Computed values

r2SCAN meta-GGA run on Ir3Zn2Ga in Cmmm finished: N(E_F) including spin-orbit coupling = 0.35 per eV per atom
r2SCAN meta-GGA run on SrEu2UO6 in P21/c finished: N(E_F) including spin-orbit coupling = 1.19 per eV per atom
r2SCAN meta-GGA run on Au4CaSb2 in Pnma, orthorhombic finished: N(E_F) including spin-orbit coupling = 0.37 per eV per atom
r2SCAN meta-GGA run on Bi2Rh3As in Cmc21, orthorhombic finished: N(E_F) including spin-orbit coupling = 0.49 per eV per atom
r2SCAN meta-GGA run on ZnTa3C2 in P63/mmc, hexagonal finished: N(E_F) including spin-orbit coupling = 0.39 per eV per atom, cohesion energy calculated with SO coupling = 7.06 eV per atom
r2SCAN meta-GGA run on Pt2Rh2NiCo4 in C2/m, monoclinic finished: N(E_F) including spin-orbit coupling = 0.75 per eV per atom, cohesion energy calculated with SO coupling = 4.92 eV per atom
r2SCAN meta-GGA run on In2Au8Ag3 in Cmmm, orthorhombic finished: N(E_F) including spin-orbit coupling = 0.28 per eV per atom
r2SCAN+rVV10 run on Sr2Pt4SnBi3 in P-4m2 finished: N(E_F) including spin-orbit coupling = 0.56 per eV per atom
r2SCAN meta-GGA run on TaLi2O3 in Immm, orthorhombic finished: N(E_F) including spin-orbit coupling = 0.19 per eV per atom, cohesion energy calculated with SO coupling = 5.77 eV per atom
r2SCAN meta-GGA run on Cu3Ra2O4Br2 in I4/mmm, tetragonal finished: N(E_F) including spin-orbit coupling = 0.15 per eV per atom
r2SCAN meta-GGA run on BiRhSe in P21/c finished: N(E_F) including spin-orbit coupling = 0.17 per eV per atom
r2SCAN+rVV10 run on NaCsSb2 in Pnma, orthorhombic finished: N(E_F) including spin-orbit coupling = 0.17 per eV per atom
r2SCAN+rVV10 run on NdTe2 in P4/nmm, tetragonal finished: N(E_F) including spin-orbit coupling = 0.19 per eV per atom
r2SCAN meta-GGA run on TiV2W in Fm-3m finished: N(E_F) including spin-orbit coupling = 0.94 per eV per atom, cohesion energy calculated with SO coupling = 5.39 eV per atom
r2SCAN meta-GGA run on Ga2RhTa in P4/mmm, tetragonal finished: N(E_F) including spin-orbit coupling = 0.32 per eV per atom
r2SCAN meta-GGA run on Au3K2 in Immm, orthorhombic finished: N(E_F) including spin-orbit coupling = 0.21 per eV per atom